crystal  space group  case  method  remark  low-frequency dielectric constant  experimental value
Gd3NbO7  #20  -  DFT (PBEsol)  -  30.4  -
Ag2CdSiTeSe3  #8  -  r2SCAN and r2SCAN+rVV10  -  10.7  -
TmN  Fm-3m  -  r2SCAN meta-GGA  -  76.4  -
BeZn2CdSe4  #111  -  r2SCAN meta-GGA  -  9.4  -
scheelite-type BaWO4  I41/a  -  HSE06+D3  -  8.6  static permittivity = 8.2 (ceramic, microwave frequency, sintered)
Y2O2Se  P63/mmc  -  r2SCAN meta-GGA  -  13.2  -
GaTe  #160  -  r2SCAN and r2SCAN+rVV10  -  10.2  GaTe (C2/m): static permittivity = 10.6 (in the basal plane)
ordered GaP0.5As0.5  #8  +1% biaxial strain in the (010) plane  r2SCAN meta-GGA  -  12.6  -
AgInSnO4  #82  -  r2SCAN meta-GGA  doubtful  9.2  -
BaZnOTe  #156  -  DFT (PBEsol)  -  13.5  -
MgSi2O5  P-1  -  r2SCAN meta-GGA  -  4.5  -
YScO2(O2)  #8  -  r2SCAN meta-GGA  -  12.9  -
Cs3Sb2Br9  #164  -  r2SCAN and r2SCAN+rVV10  -  11.0  -
BaGeTeO6  P312  -  r2SCAN meta-GGA  -  9.7  -
ZnGaON  #29  -  r2SCAN meta-GGA  -  9.7  -
Al4SiO8  #12  -  r2SCAN meta-GGA  -  8.4  -